Calculations on monoclinic Pt₆Si₅ (P2₁/m) (600 K) with DFT-r2SCAN yield a cubic anharmonic force as a percentage of the harmonic force at classical thermal displacements of 25, a 100 × τ_4ph⁻¹/τ_total⁻¹ for heat-carrying modes of 16 and a tunnelling contribution as a percentage of thermal conductivity of 28. With DFT-r2SCAN, we obtain for orthorhombic K₂Be(C₂O₄)₂ (Pnma) (300 K) a cubic anharmonic force as a percentage of the harmonic force at classical thermal displacements of 14. Calculations on Ni (600 K) with DFT-r2SCAN yield a cubic anharmonic force as a percentage of the harmonic force at classical thermal displacements of 22, a 100 × τ_4ph⁻¹/τ_total⁻¹ for heat-carrying modes of 29 and a tunnelling contribution as a percentage of thermal conductivity of 1. Calculations on orthorhombic MgScCrS₄ (Imma) (300 K) with DFT-r2SCAN yield a cubic anharmonic force as a percentage of the harmonic force at classical thermal displacements of 18, a 100 × τ_4ph⁻¹/τ_total⁻¹ for heat-carrying modes of 5 and a tunnelling contribution as a percentage of thermal conductivity of 2. With DFT-r2SCAN, we obtain for orthorhombic Nd₃TaO₇ (C222₁) (600 K) a cubic anharmonic force as a percentage of the harmonic force at classical thermal displacements of 21, a 100 × τ_4ph⁻¹/τ_total⁻¹ for heat-carrying modes of 21 and a tunnelling contribution as a percentage of thermal conductivity of 40. With DFT-r2SCAN, we obtain for monoclinic MgWO₄ (P2/c) (600 K) a cubic anharmonic force as a percentage of the harmonic force at classical thermal displacements of 20, a 100 × τ_4ph⁻¹/τ_total⁻¹ for heat-carrying modes of 11 and a tunnelling contribution as a percentage of thermal conductivity of 15. Calculations on hexagonal Y₂O₃ (P3̄m1) (600 K) with DFT-r2SCAN yield a cubic anharmonic force as a percentage of the harmonic force at classical thermal displacements of 20, a 100 × τ_4ph⁻¹/τ_total⁻¹ for heat-carrying modes of 22 and a tunnelling contribution as a percentage of thermal conductivity of 18. Calculations on tetragonal Hf₂ZrNi₄Bi₂Sb₂ (I4̄2m) (300 K) with DFT-r2SCAN yield a cubic anharmonic force as a percentage of the harmonic force at classical thermal displacements of 14, a 100 × τ_4ph⁻¹/τ_total⁻¹ for heat-carrying modes of 3 and a tunnelling contribution as a percentage of thermal conductivity of 2.